DFT results

According to r²SCAN, CaNiIn5 [P4/mmm] has an average Ca Bader charge of 1.27 e, an average Ni Bader charge of -0.53 e and an average In Bader charge of -0.15 e. At the r²SCAN level, Ba3PdIn3Sn2 [P-62m] shows a Pd quadrupolar coupling magnitude of 96.4 MHz, a Pd NQR frequency ν_NQR (highest line) of 28.9 MHz, a V_zz at the In nucleus of -4.70 ×10²¹ V/m², an EFG asymmetry parameter η at the In site of 0.42, an In quadrupolar coupling magnitude of 87.7 MHz and an In NQR frequency ν_NQR (highest line) of 14.4 MHz. At the r²SCAN level, a neutral O vacancy in yttrium scandate (YScO3) [P6_3cm] (site 4b at 1/3 2/3 0.25, O-rich) shows a formation energy before geometry optimization of 6.80 eV and a Δμ_tot of 0.0 μ_B. At the HSEsol level, CsLiMnTe2 [I-4m2] (-0.8% biaxial strain in the (001) plane) (remark: not the ground state) shows a max. atomic spin moment m_s of 4.611 μ_B, an E_strain of 0.577 meV atom⁻¹ and a half-trace of the in-plane stress tensor (compression negative) of -0.366 GPa. According to r²SCAN, orthorhombic zinc tin nitride [Pna2_1] has an elastic constant C11 of 259 GPa, an elastic constant C12 of 112 GPa, an elastic constant C13 of 89.7 GPa, an elastic constant C22 of 247 GPa, an elastic constant C23 of 87.4 GPa and an elastic constant C33 of 276 GPa. According to HSE, Ba2Ca4Si3GeO14 [Pm] has a theoretical E_g (direct) of 5.512 eV. At the r²SCAN level, a (10-1)-oriented Rh3PtGe4 surface [Pm] (terminated by Ge over Ge and 2 Rh and, on the other side, terminated by Ge over Ge and RhPt) shows a surface energy averaged over both terminations of 1.59 J m-2 and an average isotropic surface stress (positive = tensile) of 2.5 N/m. According to r²SCAN, aragonite-type lanthanum borate has an ω_max of 1389 1/cm, a highest longitudinal-optic mode frequency at the Brillouin zone centre of 1389 1/cm, an average phonon frequency ⟨ω⟩ of 485 1/cm, a Debye temperature from the first moment of the phonon density of states of 931 K, a max. phononic bandgap width of 294 1/cm and a zero-point vibrational energy (ZPVE) of 90.2 meV atom⁻¹.